Calculated properties

monoclinic ordered Sn0.25Ge0.75Se0.25Te0.75 (No. 6), (001)-plane biaxial strain: -1.5%
functional: r2SCAN+rVV10
remark: doubtful: two programs disagree under rVV10
longest distance from Ge to its first shell of neighbours: 2.804 Å